First-principles data

We ran r2SCAN meta-GGA on Hf5Y (P-62m) and found that its mean net atomic charge of Y from Bader analysis is 1.18 e and its mean net atomic charge of Hf from Bader analysis is -0.22 e.

When Sr3IrIn (Pmmn) is calculated with r2SCAN meta-GGA, the mean net atomic charge of Sr from Bader analysis is 1.19 e, the mean net atomic charge of Ir from Bader analysis is -2.33 e and the mean net atomic charge of In from Bader analysis is -1.25 e.

When TaCrCuS4 (Imma) is calculated with r2SCAN meta-GGA, the mean net atomic charge of Cu from Bader analysis is 0.59 e, the mean net atomic charge of Cr from Bader analysis is 1.38 e, the mean net atomic charge of Ta from Bader analysis is 2.04 e and the mean net atomic charge of S from Bader analysis is -1.00 e.

When SnRb8O6 (P63cm) is calculated with r²SCAN+rVV10, the mean net atomic charge of Rb from Bader analysis is 0.79 e, the mean net atomic charge of Sn from Bader analysis is 2.24 e and the mean net atomic charge of O from Bader analysis is -1.42 e.

We ran r2SCAN meta-GGA on ZrRh2Si (Cmcm) and found that its mean net atomic charge of Rh from Bader analysis is -1.04 e, its mean net atomic charge of Zr from Bader analysis is 1.74 e and its mean net atomic charge of Si from Bader analysis is 0.35 e.

We ran r2SCAN meta-GGA on Cu3Ba7H17 (P31c) and found that its mean net atomic charge of Ba from Bader analysis is 1.43 e, its mean net atomic charge of Cu from Bader analysis is 0.09 e and its mean net atomic charge of H from Bader analysis is -0.60 e.

When GaCuCa (Pnma) is calculated with r2SCAN meta-GGA, the mean net atomic charge of Ca from Bader analysis is 1.35 e, the mean net atomic charge of Cu from Bader analysis is -0.76 e and the mean net atomic charge of Ga from Bader analysis is -0.59 e.

We ran r2SCAN meta-GGA on Al2MgBa6 (Immm) and found that its mean net atomic charge of Ba from Bader analysis is 0.83 e, its mean net atomic charge of Mg from Bader analysis is -1.55 e and its mean net atomic charge of Al from Bader analysis is -1.51 e.

When SnZr5P2 (I4/mcm) is calculated with r2SCAN meta-GGA, the mean net atomic charge of Zr from Bader analysis is 1.13 e, the mean net atomic charge of Sn from Bader analysis is -1.91 e and the mean net atomic charge of P from Bader analysis is -1.86 e.

When PaHg2TlCl6 (Fm-3m) is calculated with r²SCAN+rVV10, the mean net atomic charge of Tl from Bader analysis is 0.82 e, the mean net atomic charge of Hg from Bader analysis is 0.03 e, the mean net atomic charge of Pa from Bader analysis is 2.67 e and the mean net atomic charge of Cl from Bader analysis is -0.59 e.

We ran r2SCAN meta-GGA on Ga4Mg3Ca (P4/mmm) and found that its mean net atomic charge of Ca from Bader analysis is 1.27 e, its mean net atomic charge of Mg from Bader analysis is 1.51 e and its mean net atomic charge of Ga from Bader analysis is -1.45 e.

We ran r2SCAN meta-GGA on Zn4Ho8Ba5O21 (I4/m) and found that its mean net atomic charge of Ba from Bader analysis is 1.53 e, its mean net atomic charge of Ho from Bader analysis is 2.14 e, its mean net atomic charge of Zn from Bader analysis is 1.23 e and its mean net atomic charge of O from Bader analysis is -1.42 e.

We ran r²SCAN+U+rVV10 on V2RbCsCl8 (R-3) and found that its mean net atomic charge of Cs from Bader analysis is 0.89 e, its mean net atomic charge of Rb from Bader analysis is 0.89 e, its mean net atomic charge of V from Bader analysis is 1.73 e and its mean net atomic charge of Cl from Bader analysis is -0.66 e.

We ran r2SCAN meta-GGA on Pt5La3Si (Imma) and found that its mean net atomic charge of La from Bader analysis is 1.60 e, its mean net atomic charge of Pt from Bader analysis is -1.13 e and its mean net atomic charge of Si from Bader analysis is 0.84 e.

We ran r2SCAN meta-GGA on LaMg3Ni2 (C2/m) and found that its mean net atomic charge of La from Bader analysis is 1.25 e, its mean net atomic charge of Mg from Bader analysis is 1.29 e and its mean net atomic charge of Ni from Bader analysis is -2.56 e.

We ran r2SCAN meta-GGA on Sr3Ag4Al4 (I-43m) and found that its mean net atomic charge of Sr from Bader analysis is 1.36 e, its mean net atomic charge of Ag from Bader analysis is -1.76 e and its mean net atomic charge of Al from Bader analysis is 0.74 e.

We ran r²SCAN+rVV10 on MgPb2O2Cl2 (C2/m) and found that its mean net atomic charge of Pb from Bader analysis is 1.31 e, its mean net atomic charge of Mg from Bader analysis is 1.74 e, its mean net atomic charge of O from Bader analysis is -1.34 e and its mean net atomic charge of Cl from Bader analysis is -0.84 e.

When Au9Pt3La (C2/m) is calculated with r2SCAN meta-GGA, the mean net atomic charge of La from Bader analysis is 1.88 e, the mean net atomic charge of Pt from Bader analysis is -0.23 e and the mean net atomic charge of Au from Bader analysis is -0.13 e.

We ran r2SCAN meta-GGA on ZrTi5Rh6 (Cmmm) and found that its mean net atomic charge of Zr from Bader analysis is 1.59 e, its mean net atomic charge of Ti from Bader analysis is 1.40 e and its mean net atomic charge of Rh from Bader analysis is -1.43 e.

We ran r2SCAN meta-GGA on Zr6PTe2 (P-62m) and found that its mean net atomic charge of Zr from Bader analysis is 0.89 e, its mean net atomic charge of P from Bader analysis is -2.09 e and its mean net atomic charge of Te from Bader analysis is -1.64 e.

When KGe3AsP2 (Pmc21) is calculated with r²SCAN+rVV10, the mean net atomic charge of K from Bader analysis is 0.80 e, the mean net atomic charge of Ge from Bader analysis is 0.41 e, the mean net atomic charge of As from Bader analysis is -0.52 e and the mean net atomic charge of P from Bader analysis is -0.76 e.

We ran r2SCAN meta-GGA on Al2CuHf (Cmcm) and found that its mean net atomic charge of Hf from Bader analysis is 1.28 e, its mean net atomic charge of Cu from Bader analysis is -2.40 e and its mean net atomic charge of Al from Bader analysis is 0.56 e.

We ran r2SCAN meta-GGA on Zn3CaBa3 (Cmcm) and found that its mean net atomic charge of Ba from Bader analysis is 0.96 e, its mean net atomic charge of Ca from Bader analysis is 1.09 e and its mean net atomic charge of Zn from Bader analysis is -1.32 e.

When TiFeCoSn (F-43m) is calculated with r2SCAN meta-GGA, the mean net atomic charge of Ti from Bader analysis is 1.29 e, the mean net atomic charge of Fe from Bader analysis is -0.53 e, the mean net atomic charge of Co from Bader analysis is -0.62 e and the mean net atomic charge of Sn from Bader analysis is -0.14 e.